When tetragonal ZrTi2GaC (#123) is calculated with r2SCAN, the energy above hull is 96 meV/atom, the cohesive energy is 5.77 eV/atom, the states at Fermi level is 0.44 per eV per atom, the unenhanced Sommerfeld coefficient is 5.20 mJ/(mol K²) and the density is 5.70 g/cm³.

We ran r2SCAN on BaPd8P2 (C2/m) and found that its energy above hull is 0.0 meV/atom, its cohesive energy is 4.37 eV/atom, its states at Fermi level is 0.35 per eV per atom, its unenhanced Sommerfeld coefficient is 9.0 mJ/(mol K²) and its density is 9.48 g/cm³.

When tetragonal PrPt3B (#99) is calculated with r2SCAN (remark: 4f levels left out), the energy above hull is 0.0 meV/atom, the states at Fermi level is 0.12 per eV per atom, the unenhanced Sommerfeld coefficient is 1.40 mJ/(mol K²), the density is 14.75 g/cm³ and the formation energy with spin-orbit coupling is -0.901 eV/atom.

When trigonal PdAu3In3Sn3 (#156) is calculated with r2SCAN, the energy above hull is 17 meV/atom, the cohesive energy is 3.40 eV/atom, the states at Fermi level is 0.34 per eV per atom, the unenhanced Sommerfeld coefficient is 8.1 mJ/(mol K²), the density is 10.12 g/cm³ and the formation energy with spin-orbit coupling is -0.278 eV/atom.

We ran r2SCAN on Ca3RhAl3Si2 (P-62m) and found that its energy above hull is 91 meV/atom, its cohesive energy is 4.13 eV/atom, its states at Fermi level is 0.68 per eV per atom, its unenhanced Sommerfeld coefficient is 14.40 mJ/(mol K²) and its density is 3.35 g/cm³.

When orthorhombic Fe14IrZn (#65) is calculated with r2SCAN, the energy above hull is 13 meV/atom, the cohesive energy is 4.66 eV/atom, the states at Fermi level is 0.48 per eV per atom, the unenhanced Sommerfeld coefficient is 18.1 mJ/(mol K²), the density is 8.93 g/cm³ and the formation energy with spin-orbit coupling is -0.043 eV/atom.

When hexagonal Mn4GaC2As (#187) is calculated with r2SCAN, the energy above hull is 126 meV/atom, the cohesive energy is 4.33 eV/atom, the states at Fermi level is 0.15 per eV per atom, the unenhanced Sommerfeld coefficient is 2.88 mJ/(mol K²) and the density is 7.08 g/cm³.

We ran r2SCAN on hexagonal BaCu2In (#194) and found that its energy above hull is 89 meV/atom, its cohesive energy is 3.26 eV/atom, its states at Fermi level is 0.55 per eV per atom, its unenhanced Sommerfeld coefficient is 5.20 mJ/(mol K²) and its density is 6.26 g/cm³.

We ran r2SCAN on Ag2Zn4Al5 (Pbam) and found that its energy above hull is 96 meV/atom, its cohesive energy is 2.62 eV/atom, its states at Fermi level is 0.27 per eV per atom, its unenhanced Sommerfeld coefficient is 6.9 mJ/(mol K²) and its density is 5.73 g/cm³.

When rhombohedral Sc4Cu3Ga (#166) is calculated with r2SCAN, the energy above hull is 6 meV/atom, the cohesive energy is 4.21 eV/atom, the states at Fermi level is 0.68 per eV per atom, the unenhanced Sommerfeld coefficient is 12.88 mJ/(mol K²) and the density is 5.25 g/cm³.

When rhombohedral Tl3Pu3SnS8 (#166) is calculated with r²SCAN+rVV10, the energy above hull is 47 meV/atom, the cohesive energy is 4.37 eV/atom, the states at Fermi level is 0.45 per eV per atom, the unenhanced Sommerfeld coefficient is 15.9 mJ/(mol K²), the density is 6.83 g/cm³ and the formation energy with spin-orbit coupling is -1.244 eV/atom.

We ran r2SCAN on monoclinic Li2MgIrO4 (#10) and found that its energy above hull is 37 meV/atom, its cohesive energy is 4.79 eV/atom, its states at Fermi level is 0.34 per eV per atom, its unenhanced Sommerfeld coefficient is 6.48 mJ/(mol K²), its density is 6.58 g/cm³ and its formation energy with spin-orbit coupling is -1.893 eV/atom.

We ran r2SCAN on CrNi4Zn3 (P4/mmm) and found that its energy above hull is 13 meV/atom, its cohesive energy is 3.49 eV/atom, its states at Fermi level is 0.55 per eV per atom, its unenhanced Sommerfeld coefficient is 10.40 mJ/(mol K²) and its density is 8.63 g/cm³.

We ran r2SCAN on orthorhombic NbVW6 (#65) and found that its energy above hull is 21 meV/atom, its cohesive energy is 7.42 eV/atom, its states at Fermi level is 0.38 per eV per atom, its unenhanced Sommerfeld coefficient is 7.20 mJ/(mol K²), its density is 16.4 g/cm³ and its formation energy with spin-orbit coupling is -0.045 eV/atom.

When tetragonal Sc2ZrAl (#139) is calculated with r2SCAN, the energy above hull is 75 meV/atom, the cohesive energy is 4.56 eV/atom, the states at Fermi level is 1.06 per eV per atom, the unenhanced Sommerfeld coefficient is 9.96 mJ/(mol K²) and the density is 4.03 g/cm³.

We ran r2SCAN on Pt2ZrIn (Pmmn) and found that its energy above hull is 57 meV/atom, its cohesive energy is 5.77 eV/atom, its states at Fermi level is 0.56 per eV per atom, its unenhanced Sommerfeld coefficient is 5.32 mJ/(mol K²), its density is 13.86 g/cm³ and its formation energy with spin-orbit coupling is -0.885 eV/atom.

We ran r2SCAN on tetragonal HfNb2Mo (#123) and found that its energy above hull is 58 meV/atom, its cohesive energy is 6.23 eV/atom, its states at Fermi level is 1.19 per eV per atom, its unenhanced Sommerfeld coefficient is 11.20 mJ/(mol K²), its density is 10.42 g/cm³ and its formation energy with spin-orbit coupling is -0.020 eV/atom.

When tetragonal SrMnNiAs2 (#119) is calculated with r2SCAN, the energy above hull is 55 meV/atom, the cohesive energy is 3.86 eV/atom, the states at Fermi level is 0.47 per eV per atom, the unenhanced Sommerfeld coefficient is 5.50 mJ/(mol K²) and the density is 5.89 g/cm³.

We ran r²SCAN+rVV10 on YCuBi2 (P4/nmm) and found that its energy above hull is 77 meV/atom, its cohesive energy is 3.89 eV/atom, its states at Fermi level is 0.29 per eV per atom, its unenhanced Sommerfeld coefficient is 2.76 mJ/(mol K²), its density is 9.76 g/cm³ and its formation energy with spin-orbit coupling is -0.468 eV/atom.

We ran r2SCAN on ZrAg4 (Pnma) and found that its energy above hull is 14 meV/atom, its cohesive energy is 3.47 eV/atom, its states at Fermi level is 0.43 per eV per atom, its unenhanced Sommerfeld coefficient is 5.10 mJ/(mol K²) and its density is 9.64 g/cm³.

When tetragonal Hf3Ag5 (#123) is calculated with r2SCAN, the energy above hull is 79 meV/atom, the cohesive energy is 4.18 eV/atom, the states at Fermi level is 0.60 per eV per atom, the unenhanced Sommerfeld coefficient is 11.36 mJ/(mol K²), the density is 11.72 g/cm³ and the formation energy with spin-orbit coupling is -0.003 eV/atom.

When tetragonal YSc2Pt9 (#123) is calculated with r2SCAN, the energy above hull is 6 meV/atom, the cohesive energy is 6.37 eV/atom, the states at Fermi level is 0.74 per eV per atom, the unenhanced Sommerfeld coefficient is 21.0 mJ/(mol K²), the density is 16.5 g/cm³ and the formation energy with spin-orbit coupling is -1.056 eV/atom.

When tetragonal NbPt (#123) is calculated with r2SCAN, the energy above hull is 0.0 meV/atom, the cohesive energy is 6.77 eV/atom, the states at Fermi level is 0.56 per eV per atom, the unenhanced Sommerfeld coefficient is 2.64 mJ/(mol K²), the density is 14.8 g/cm³ and the formation energy with spin-orbit coupling is -0.705 eV/atom.

We ran r2SCAN on orthorhombic NbCoB (#62) and found that its energy above hull is 47 meV/atom, its cohesive energy is 6.30 eV/atom, its states at Fermi level is 0.67 per eV per atom, its unenhanced Sommerfeld coefficient is 4.77 mJ/(mol K²) and its density is 8.30 g/cm³.